DFT results

Crystal  Symmetry  Functional  Remark  Curie-Weiss temperature θ$_{CW}$ [K]
Ca$_{2}$CoC$_{2}$N$_{2}$  Ibam  r2SCAN meta-GGA  -  32
PtMn$_{2}$Se$_{6}$  C2/m  r2SCAN+rVV10  -  147
KMnS$_{2}$O$_{8}$  C2/m  r2SCAN+U  -  -20
C6H20CuNiO16  P-1  r2SCAN+U+rVV10  -  -0.15
MnCoSeO$_{6}$  C2/c  r2SCAN+U  -  61
GdSeF  P4/nmm  r2SCAN meta-GGA  -  -0.11
Fe$_{6}$O$_{7}$F$_{5}$  Pm  r2SCAN meta-GGA  -  -1180
MoAgTeO$_{6}$  P$\bar{3}$1c  r2SCAN meta-GGA  -  -138
In$_{3}$Ti$_{4}$Hf  P4/mmm  r2SCAN meta-GGA  With all its spins parallel, the crystal lies 5.6 meV per spin above this order in r2SCAN, which is far less than in the model. So its spins don't follow the model, and none of these values can be relied on  -114
Ni3(AsO4)2  Cmce  r2SCAN+U  -  -19
Ga$_{2}$Eu  P6/mmm  r2SCAN+U  -  3.5
OsCrRbO$_{6}$  P312  r2SCAN meta-GGA  -  -309
Mn$_{2}$Ag$_{5}$F$_{12}$  C2/m  r2SCAN+U  -  66
Zn$_{2}$IrY$_{8}$  C2/m  r2SCAN meta-GGA  -  12
Ni$_{2}$TeO$_{6}$  P4$_{2}$/mnm  r2SCAN meta-GGA  -  558
AlFeMnCr  R3m  r2SCAN meta-GGA  -  -1900
Sc$_{5}$Si$_{3}$  I4/mcm  r2SCAN meta-GGA  -  55
Gd(NH3)Br3  P-1  r2SCAN+rVV10  -  -4.0
Mn$_{4}$Cs$_{3}$P$_{12}$O$_{36}$  Cm  r2SCAN+U  -  20
Cs2KNiF6  I4/mmm  r2SCAN+U  -  0.42
Sr2La4Mg2RuO12  I4/mmm  r2SCAN meta-GGA  -  209